Simulation summary

We ran r²SCAN + SOC on Al3BC (space group P63/mmc) (remark: The undoped crystal's own electrons and holes change the coefficient by 10 μV/K or more up to 10¹⁸ per cm³ at 600 K and up to 10¹⁹ at 900 K, and the second set's often at heavier doping and lower temperature too. Those values hang on the gap, and on giving electrons and holes the same relaxation time. r2SCAN usually makes a gap too narrow. HSE06 gives these bands a gap of 0.99 eV) and found that its undoped Seebeck coefficient α at 600 K (scattering rate ∝ DOS) is -468 uV/K and its undoped Seebeck coefficient α at 900 K (scattering rate ∝ DOS) is -319 uV/K. When 3C-SiC (space group F-43m) is calculated with r²SCAN + SOC, the undoped Seebeck coefficient α at 900 K (scattering rate ∝ DOS) is -907 uV/K. We ran r²SCAN + SOC on Cu1 In3 P2 S2 (space group P4̄m2) (remark: The undoped crystal's own electrons and holes change the coefficient by 10 μV/K or more up to 10¹⁸ per cm³ at 300 K, up to 10¹⁹ at 600 K and up to 10²⁰ at 900 K, and the second set's often at heavier doping and lower temperature too. Those values, of which some even have their sign reversed, hang on the gap, and on giving electrons and holes the same relaxation time. r2SCAN usually makes a gap too narrow. HSE06 gives these bands a gap of 1.02 eV) and found that its undoped Seebeck coefficient α at 300 K (scattering rate ∝ DOS) is -400 uV/K, its undoped Seebeck coefficient α at 600 K (scattering rate ∝ DOS) is -172 uV/K and its undoped Seebeck coefficient α at 900 K (scattering rate ∝ DOS) is -111 uV/K. When Hf2Ru3Sb2 (space group R3m) is calculated with r²SCAN + SOC (remark: The undoped crystal's own electrons and holes change the coefficient by 10 μV/K or more up to 10¹⁸ per cm³ at 600 K and up to 10¹⁹ at 900 K, and the second set's often at heavier doping and lower temperature too. Those values hang on the gap, and on giving electrons and holes the same relaxation time. HSE06 gives these bands a gap of 1.05 eV), the undoped Seebeck coefficient α at 600 K (scattering rate ∝ DOS) is 546 uV/K and the undoped Seebeck coefficient α at 900 K (scattering rate ∝ DOS) is 364 uV/K. We ran HSE06 + SOC on alpha-Bi₂Te₃ and found that its undoped Seebeck coefficient α at 300 K (scattering rate ∝ DOS) is -73 uV/K, its undoped Seebeck coefficient α at 600 K (scattering rate ∝ DOS) is -103 uV/K and its undoped Seebeck coefficient α at 900 K (scattering rate ∝ DOS) is -102 uV/K. When BaNpO₄(OH)·H₂O (space group P1̄) is calculated with r²SCAN + SOC (remark: The undoped crystal's own electrons and holes change the coefficient by 10 μV/K or more up to 10¹⁸ per cm³ at 900 K, and the second set's often at heavier doping and lower temperature too. Those values hang on the gap, and on giving electrons and holes the same relaxation time. r2SCAN usually makes a gap too narrow. HSE06 gives these bands a gap of 3.18 eV; The holes are so heavy that they may hop rather than move in bands, which the calculation assumes), the undoped Seebeck coefficient α at 900 K (scattering rate ∝ DOS) is 777 uV/K. We ran r²SCAN + SOC on Au1 In1 S1 (space group P2₁/c) (remark: The undoped crystal's own electrons and holes change the coefficient by 10 μV/K or more up to 10¹⁸ per cm³ at 900 K, and the second set's often at heavier doping and lower temperature too. Those values hang on the gap, and on giving electrons and holes the same relaxation time. r2SCAN usually makes a gap too narrow. HSE06 gives these bands a gap of 1.37 eV) and found that its undoped Seebeck coefficient α at 600 K (scattering rate ∝ DOS) is 26 uV/K and its undoped Seebeck coefficient α at 900 K (scattering rate ∝ DOS) is -180 uV/K. We ran HSE06 + SOC on Ba2 Ge1 S2 Te2 (space group P2₁/m) and found that its undoped Seebeck coefficient α at 900 K (scattering rate ∝ DOS) is -95 uV/K.